First-principles data

crystal & symmetry & system & functional & share of the lattice thermal conductivity that is tunnelling between modes at 300 K by the Boltzmann equation in HSE06, with one element's mass changed [%] & share of the heat-carrying phonons' scattering that is by four-phonon collisions at 300 K by the Boltzmann equation in HSE06, with one element's mass changed [%] & free path beyond which half of the heat is carried at 300 K by the Boltzmann equation in HSE06, with one element's mass changed [nm] & lattice thermal conductivity along a at 300 K by the Boltzmann equation in HSE06, with one element's mass changed [W/(m K)] & lattice thermal conductivity along b at 300 K by the Boltzmann equation in HSE06, with one element's mass changed [W/(m K)] & lattice thermal conductivity along c at 300 K by the Boltzmann equation in HSE06, with one element's mass changed [W/(m K)] \\
\hline
CuAu-ordered AlGaN2 & P-4m2 & temperature: 300, mass of: Al, mass: 69.7 & Boltzmann equation in the hybrid HSE06, with Al's mass set to 69.7 & 0.02 & 5.7 & 238.3 & 235.18 & 235.18 & 221.45 \\
ZnInAsTe & Pmn21 & temperature: 300, mass of: In, mass: 65.4 & Boltzmann equation in the hybrid HSE06, with In's mass set to 65.4 & 0.67 & 11.9 & 156.3 & 11.89 & 10.04 & 10.12 \\